Calculated properties

| Compound | Symmetry | Method | Remark | Magnetic moment per formula unit [μB] |
|---|---|---|---|---|
| Mg4NbRh4Ga | Cmmm | DFT-r2SCAN | - | 0.00 |
| NiPt6Ge | P4/mmm | DFT-PBEsol | - | 0.00 |
| NH4Fe(SO4)2 | R3 | r2SCAN+U+rVV10 | - | 0.00 |
| Si4Se3S | Pmn2_1 | DFT-HSE06 | - | 0.00 |
| Li2Pt3B | P4_332 | DFT-r2SCAN | - | 0.00 |
| W9NiC8 | P-6m2 | DFT-r2SCAN | - | 0.00 |
| GdTeSe2O | P4/nmm | DFT-r2SCAN | another spin order may be lower | 7.00 |
| Ti4NbIn3 | I4/mmm | r2SCAN+rVV10 | - | 0.00 |
| monoclinic Cu2GeS3 | - | DFT-HSE06 | - | 0.00 |
| YScCu4Si4 | P4/mmm | DFT-PBE | - | 0.00 |
| Cs2ScBr5 | P4/mmm | r2SCAN+rVV10 | - | 0.00 |
| Li4Fe2O5 | C2/c | PBE+U | - | 0.00 |
| C10H16Cl4CuN2 | P1 | r2SCAN+rVV10 | - | 1.00 |
| La3NiAlSe7 | P6_3 | DFT-r2SCAN | - | 0.00 |
| Na2SO4 | Cmcm | DFT-HSE06 | - | 0.00 |
| Li2IrTeSe5 | P2_1/c | r2SCAN+rVV10 | - | 0.00 |
| Ag2CdGeTe4 | P-42m | r2SCAN+rVV10 | - | 0.00 |
| LuMnRh2 | Pmmm | MS0 | - | 0.00 |
| Co2NiIn2 | R3m | DFT-PBEsol | another spin order may be lower | 2.77 |
| Ti2MnFe | P4/mmm | DFT-PBEsol | - | 0.53 |
| Co4PdNi | P-6m2 | BEEF-vdW | another spin order may be lower | 7.72 |
| NaVW2O8 | P2/c | r2SCAN+U | - | 0.00 |
| KMo3Te3 | P6_3/m | DFT-r2SCAN | - | 0.00 |
| TiInO3 | R3c | RPBE | another spin order may be lower | 0.76 |
| Sc2SnO4 | Pnma | B3LYP | - | 0.00 |
| CoSn | R-3m | DFT-r2SCAN | the magnetic order is undecided | 1.59 |
| TaRe24Ga4 | I-43m | DFT-r2SCAN | - | 0.00 |
| AlTi7F24 | P-1 | r2SCAN+U | - | 7.00 |
| CaNiIr | P4_122 | DFT-r2SCAN | - | 0.00 |
| CoSn2P2O10 | P2_1/c | PBE+U | another spin order may be lower | 3.0 |
| BeNH | Pmn2_1 | r2SCAN+rVV10 | - | 0.00 |
| Mn5VCl12 | C2/m | r2SCAN+U+rVV10 | - | 8.00 |